First-principles data

compound	symmetry	system	method	result
trigonal Bi1 In1 O6 Te1	P-31c	-	r2SCAN	O 2p orbital occupancy per atom 5.0; VBM-referenced center of mass of the occupied O 2p partial DOS -2.89 eV
cubic Ir1 Mo1 Ti2	Fm-3m	-	r2SCAN	abs. cross section per particle volume (small sphere in water, 400–700 nm) 8.6 μm²/μm³; abs. cross section per particle volume (small sphere in water, 700–1350 nm) 4.6 μm²/μm³
diamond cubic tin	-	(110) in-plane biaxial strain of +1%	HSE06	wavenumber of the lowest-lying optical phonon at the Brillouin zone centre (negative if imaginary) 190.9 1/cm
Ti4CrWGa4	P4/m	-	r2SCAN	magnetic moment 0.28 μ_B/atom
hexagonal Al1 In1 O3	P6_3/mmc	H(i), at the allowed chemical potentials that minimize its formation energy	r2SCAN with HSE06 band edges	defect formation energy at mid-gap 0.70 eV
triclinic C10H24Ga2I6P2	P-1	-	r2SCAN+rVV10	distance to the convex hull 7 meV per atom; cohesive energy 3.81 eV atom⁻¹; theoretical density 2.87 g cm⁻³; formation energy per atom including spin-orbit coupling -0.279 eV atom⁻¹
monoclinic Ce1 Er2 Na3 S6	C2/m	-	r2SCAN	me* along b 0.81 m₀; conduction-band effective mass along the bc-plane normal 0.82 m₀; effective electron mass in the c direction 0.85 m₀
tetragonal Ba7 In3 O2	I4/mmm	-	r2SCAN+rVV10	V/N 35.4 Å3/atom